First-principles data

Ho4Ir7Ge6 in Im-3m by DFT-r2SCAN => mean Bader charge (Ho) 1.72 e, mean Bader charge (Ir) -0.97 e, mean Bader charge (Ge) -0.01 e
Ca$_6$PtAg in No. 38 by DFT-r2SCAN => mean Bader charge (Ca) 1.00 e, mean Bader charge (Pt) -3.11 e, mean Bader charge (Ag) -2.89 e
Mo$_2$O$_2$(PO$_4$)(P$_2$O$_7$) in No. 2 by r2SCAN+U => mean Bader charge (Mo) 2.85 e, mean Bader charge (P) 3.90 e, mean Bader charge (O) -1.34 e
SrRhO3 in Cmcm by DFT-r2SCAN => mean Bader charge (Sr) 1.60 e, mean Bader charge (Rh) 1.56 e, mean Bader charge (O) -1.05 e